Simulation summary

[r2SCAN+U+rVV10] Ba2 Cl8 Mn1 Tl1 (P-1): field gradient Vzz (Tl) = -19.7 ×10²¹ V/m², field gradient's asymmetry (Tl) = 0.52, field gradient Vzz (Ba) = -6.61 ×10²¹ V/m², field gradient's asymmetry (Ba) = 0.84, quadrupole coupling size (Ba) = 37.7 MHz, highest NQR line (Ba) = 20.9 MHz
[r2SCAN] Ca2Cu3Al2 (C2/m): field gradient Vzz (Ca) = -2.80 ×10²¹ V/m², field gradient's asymmetry (Ca) = 0.83, quadrupole coupling size (Ca) = 2.76 MHz, highest NQR line (Ca) = 0.548 MHz, field gradient Vzz (Al) = 1.85 ×10²¹ V/m², field gradient's asymmetry (Al) = 0.76
[r2SCAN] filled skutterudite PrOs₄Sb₁₂: field gradient Vzz (Pr) = 0.00 ×10²¹ V/m², field gradient Vzz (Sb) = -21.6 ×10²¹ V/m², field gradient's asymmetry (Sb) = 0.46, quadrupole coupling size (Sb) = 284 MHz, highest NQR line (Sb) = 82.0 MHz
[r2SCAN] Pd5 Si1 Sn1 (P4/mmm): field gradient Vzz (Si) = -0.16 ×10²¹ V/m², field gradient's asymmetry (Si) = 0.00